First-principles data

Within r²SCAN, ordered In0.5Ga0.5VAs2 [Amm2] is found to have a density ρ of 4.960 g/cc, a mean nearest-neighbour (NN) spacing of 2.489 Å, a cell length a of 4.122 Å, a lattice constant b of 8.286 Å, a unit cell dimension c of 11.49 Å and a mean V–neighbor distance (4 nearest neighbors) of 2.480 Å.
CuCoPdO4 [Imma] was studied in r²SCAN+U, where its hull distance equals 36 meV atom⁻¹ and its density ρ equals 6.76 g/cc.
Ca3AgGa [Cmcm] was studied in r²SCAN, where its perceptual lightness L* equals 82, its redness (a*) equals 3, its CIELAB b* equals 20 and its C* value in CIELAB color space equals 20.
Within r²SCAN+DMFT at 600 K with a fixed double counting, paramagnetic, VCo3Be2 [Cmcm] (double counting: fixed, bands: r2scan, kelvin: 600) is found to have a gap in the paramagnetic DMFT spectral function of 0.0 eV, a mass renormalisation factor within DMFT of 1.30, a γ_DMFT per f.u. of 3.2 mJ/(mol K²), a max. long-lived local moment m_z (DMFT, PM phase) of 0.08 Bohr magnetons and a largest DMFT instantaneous local moment m_inst along the spin quantisation axis of 1.76 Bohr magnetons.
ordered MgTe0.25Se0.75 [Pm-3m] ((111) in-plane biaxial strain of +2%) was studied in HISS, where its volume equals 22.5 Å³ per atom.
Within r²SCAN, NbNiRh [Amm2] is found to have a real permittivity ε′ at 633 nm of 10 and an imaginary relative permittivity (2nk) at 633 nm of 32.
CaAu8Al2 [C2/m] was studied in r²SCAN, where its plasma frequency equals 5.12 eV, its rms band velocity at the Fermi level equals 8.45 ×10⁵ m/s, its resistivity–mean free path product (ρλ) equals 16.8 ×10⁻¹⁶ Ω m², its minimum plasma frequency equals 3.85 eV, its maximum plasma frequency equals 6.37 eV and its ρλ along the most favorable axis equals 11.6 ×10⁻¹⁶ Ω m².
Within r²SCAN, Sc6SnAs3P2 [C2/m] is found to have a volume of 20.7 Å³ per atom.
An antimony antisite on the aluminum site in ordered AlSb0.75As0.25 [P-43m] was studied in r²SCAN+rVV10 with HSE06 band edges (remark: further charges may be stable), where its no-phonon line energy for hole trapping by the defect in charge state 0 equals 0.86 eV, its d_FC (hole capture, initial charge state 0) equals 0.11 eV, its mean energy of the phonons coupled to hole capture by a centre of charge 0 equals 27 meV, its lower bound on the Huang–Rhys factor S for hole capture in charge state 0 equals 4.0, its classical barrier ΔE_b for non-radiative hole capture in the 0 charge state equals 1.35 eV and its peak emission energy E_em for hole capture at charge 0 (if radiative) equals 0.75 eV.
C18H33N3O5 [P1] was studied in r²SCAN+rVV10, where its Bader volume averaged over C sites equals 7.9 Å³, its Bader volume averaged over H sites equals 6.6 Å³, its Bader volume averaged over O sites equals 16.4 Å³ and its Bader volume averaged over N sites equals 13.2 Å³.
Y5TiN6 [C2/m] was studied in PBEsol, where its E_f equals -1.79 eV per atom.
Within r²SCAN, GaN is found to have a temperature coefficient of the band gap at 300 K of -0.39 meV/K, a zero-point motion correction to the bandgap of -242 meV, an E_g(300 K) − E_g(static lattice) of -307 meV, a band gap shift ΔE_g at 300 K relative to 0 K of -65 meV and a ⟨ε_∞⟩ of 5.40. In the lab, GaN (P63mc) shows an electronic permittivity of 5.35 (wurtzite, high-frequency).